1. Mg1 O1, Li_Mg: DD-RSH-CAM (remark: further charges may be stable) acceptor level (0/-1) above E_v 1.91 eV, acceptor level (0/-1) below E_c 6.66 eV; vs observed: Mg1 O1 (Fm-3m): defect level above the valence band = 0.69 eV (single crystal, for Li, acceptor, Li on Mg site, [Li]0 to [Li]- + hole, thermal activation energy of relaxation, thermally stimulated depolarization), defect level above the valence band = 0.69 eV (single crystal, for Li, acceptor, Li on Mg site, thermal activation energy, thermally stimulated depolarisation)
2. monoclinic Cu1 Ga1 O1 S1 (space group P2_1/c, monoclinic), N_S: r2SCAN with HSE06 band edges acceptor level (0/-1) above E_v 0.13 eV, acceptor level (0/-1) below E_c 1.21 eV
3. tetragonal ordered Sn0.5Ge0.5O2 (space group I4_1md, tetragonal), N_O, Wyckoff position 8b at (0, 0.19, 0.73): r2SCAN with HSE06 band edges donor level (+1/0) above E_v 0.15 eV, donor level (+1/0) below E_c 2.91 eV, acceptor level (0/-1) above E_v 2.29 eV, acceptor level (0/-1) below E_c 0.77 eV
4. triclinic Cu1 O6 Y3 (space group P-1, triclinic), vanadium incorporated on the copper sublattice: r2SCAN with HSE06 band edges (remark: further charges may be stable) double donor level (+2/+1) above E_v 1.19 eV, double donor level (+2/+1) below E_c 1.07 eV
5. polar orthorhombic ZrO2, B_Zr: HSE06 double donor level (+2/+1) above E_v 0.85 eV, double donor level (+2/+1) below E_c 4.66 eV, transition level (+1/-1) above E_v 1.29 eV, transition level (+1/-1) below E_c 4.22 eV
6. CuAu-ordered GaAs0.5P0.5, V_P: r2SCAN with HSE06 band edges (remark: further charges may be stable) transition level (+3/+1) above E_v 0.03 eV, transition level (+3/+1) below E_c 1.87 eV, transition level (+1/-1) above E_v 0.91 eV, transition level (+1/-1) below E_c 0.98 eV, double acceptor level (-1/-2) above E_v 1.66 eV, double acceptor level (-1/-2) below E_c 0.23 eV
7. orthorhombic Ba2SiO4 (space group Pnma, orthorhombic), As_Si: HSE06 transition level (+1/-1) above E_v 4.12 eV, transition level (+1/-1) below E_c 2.31 eV, transition level (-1/-3) above E_v 5.39 eV, transition level (-1/-3) below E_c 1.03 eV
8. tetragonal Hf2 O5 Se2 Y2 (space group I4/mmm, tetragonal), Hf_Y: r2SCAN with HSE06 band edges (remark: further charges may be stable) donor level (+1/0) above E_v 2.49 eV
9. emplectite BiCuS2, S_i: HSE06 (remark: further charges may be stable) transition level (0/-2) above E_v 1.27 eV, transition level (0/-2) below E_c 0.03 eV
10. triclinic Ca1 Hf1 O7 Ti2 (space group P-1, triclinic), Nb_Ti, atomic position 2i: 0.13, 0.88, 0.25: HSE06 donor level (+1/0) above E_v 3.81 eV, donor level (+1/0) below E_c 0.82 eV, acceptor level (0/-1) above E_v 4.30 eV, acceptor level (0/-1) below E_c 0.33 eV
11. bixbyite Sc2O3, O_i: DD-RSH-CAM double donor level (+2/+1) above E_v 1.21 eV, double donor level (+2/+1) below E_c 6.08 eV, donor level (+1/0) above E_v 1.78 eV, donor level (+1/0) below E_c 5.51 eV, transition level (0/-2) above E_v 3.15 eV, transition level (0/-2) below E_c 4.14 eV
12. LaGeBO5 (space group P31), La vacancy: r2SCAN with HSE06 band edges (remark: further charges may be stable) transition level (+1/-1) above E_v 1.40 eV, transition level (+1/-1) below E_c 4.69 eV, triple acceptor level (-2/-3) above E_v 2.11 eV, triple acceptor level (-2/-3) below E_c 3.98 eV
13. AsSe2 (space group C2), Se vacancy, site 4c at 0.03 0.28 0.93: DD-RSH-CAM (remark: further charges may be stable; From another starting structure this defect rearranged the whole cell, so a lower form exists, its energies are upper limits, and its levels may be wrong) transition level (+2/0) above E_v 0.29 eV, transition level (+2/0) below E_c 1.54 eV, transition level (0/-2) above E_v 1.49 eV, transition level (0/-2) below E_c 0.34 eV
14. orthorhombic Al2 Mo3 O12 (space group Pbcn, orthorhombic), O_i: HSE06 donor level (+1/0) above E_v 1.20 eV, donor level (+1/0) below E_c 4.08 eV, acceptor level (0/-1) above E_v 3.47 eV, acceptor level (0/-1) below E_c 1.82 eV, double acceptor level (-1/-2) above E_v 3.63 eV, double acceptor level (-1/-2) below E_c 1.66 eV
15. Ga1 N1, (V_Ga + In_Ga) complex: HSE06 (remark: In_Ga–v_Ga(+1) can rearrange into a lower defect; In_Ga–v_Ga can rearrange into a lower defect) donor level (+1/0) above E_v 0.68 eV, donor level (+1/0) below E_c 2.52 eV
16. Ag2CdSiTe4 (space group I-42m), Ag on Cd's site: r2SCAN+rVV10 with HSE06 band edges acceptor level (0/-1) above E_v 0.04 eV, acceptor level (0/-1) below E_c 1.07 eV